Rh₃Ru₅ in #25 by r2SCAN meta-GGA => real part of the dielectric function at 633 nm -11, absorptive part ε2 of the complex permittivity for 633 nm light 50
Ir₅VTi₆ in #65 by r2SCAN meta-GGA => real part of the dielectric function at 633 nm -2.6, absorptive part ε2 of the complex permittivity for 633 nm light 32
Sn₂Ga₇In₃ in #10 by r2SCAN meta-GGA => real part of the dielectric function at 633 nm -35, absorptive part ε2 of the complex permittivity for 633 nm light 24
Bi₃Sn₂Ca₂ in #12 by r2SCAN+rVV10 => real part of the dielectric function at 633 nm 12, absorptive part ε2 of the complex permittivity for 633 nm light 23
Y₅S₄ in #166 by r2SCAN meta-GGA => real part of the dielectric function at 633 nm -7.5, absorptive part ε2 of the complex permittivity for 633 nm light 4.9
Hf3Ga5 in Cmcm by r2SCAN meta-GGA => real part of the dielectric function at 633 nm 6.4, absorptive part ε2 of the complex permittivity for 633 nm light 22
Zn₆AuCa₂ in #164 by r2SCAN meta-GGA => real part of the dielectric function at 633 nm -21, absorptive part ε2 of the complex permittivity for 633 nm light 16
MoV₆ in #148 by r2SCAN meta-GGA => real part of the dielectric function at 633 nm 1.9, absorptive part ε2 of the complex permittivity for 633 nm light 25
ε-Cu₁₅Si₄ by r2SCAN meta-GGA => real part of the dielectric function at 633 nm -4.6, absorptive part ε2 of the complex permittivity for 633 nm light 16
GdEuH₄ in #123 by r2SCAN meta-GGA => real part of the dielectric function at 633 nm 1.5, absorptive part ε2 of the complex permittivity for 633 nm light 3.0
RhSrGeSi₂ in #107 by r2SCAN meta-GGA => real part of the dielectric function at 633 nm -7.8, absorptive part ε2 of the complex permittivity for 633 nm light 12
Ga₃ZnCa₂ in #8 by r2SCAN meta-GGA => real part of the dielectric function at 633 nm 8.3, absorptive part ε2 of the complex permittivity for 633 nm light 25
Ti₄O₃N in #221 by r2SCAN meta-GGA => real part of the dielectric function at 633 nm -18, absorptive part ε2 of the complex permittivity for 633 nm light 9.2
Ru₂TaHf₃ in #123 by r2SCAN meta-GGA => real part of the dielectric function at 633 nm -0.32, absorptive part ε2 of the complex permittivity for 633 nm light 24
La4IrPd in P21/m by r2SCAN meta-GGA => real part of the dielectric function at 633 nm -7.2, absorptive part ε2 of the complex permittivity for 633 nm light 14
Sn₁₂Ni₄La in #204 by r2SCAN meta-GGA => real part of the dielectric function at 633 nm -6.2, absorptive part ε2 of the complex permittivity for 633 nm light 33
NiLi₂P₂ in #127 by r2SCAN meta-GGA => real part of the dielectric function at 633 nm 8.5, absorptive part ε2 of the complex permittivity for 633 nm light 4.0
HfCoSi2 in Immm by r2SCAN meta-GGA => real part of the dielectric function at 633 nm 10, absorptive part ε2 of the complex permittivity for 633 nm light 17
Zn₂Y₂Si₃ in #63 by r2SCAN meta-GGA => real part of the dielectric function at 633 nm 0.01, absorptive part ε2 of the complex permittivity for 633 nm light 24
WNb₂Sc₃C₆ in #12 by r2SCAN meta-GGA => real part of the dielectric function at 633 nm 4.3, absorptive part ε2 of the complex permittivity for 633 nm light 18
Mo₃WB₄ in #38 by r2SCAN meta-GGA => real part of the dielectric function at 633 nm -9.8, absorptive part ε2 of the complex permittivity for 633 nm light 20
RhTi₆P₂ in #189 by r2SCAN meta-GGA => real part of the dielectric function at 633 nm -4.0, absorptive part ε2 of the complex permittivity for 633 nm light 26
SnPt₅Ge in #123 by r2SCAN meta-GGA => real part of the dielectric function at 633 nm -2.8, absorptive part ε2 of the complex permittivity for 633 nm light 32
AgRhCa₂C in #123 by r2SCAN meta-GGA => real part of the dielectric function at 633 nm -0.25, absorptive part ε2 of the complex permittivity for 633 nm light 11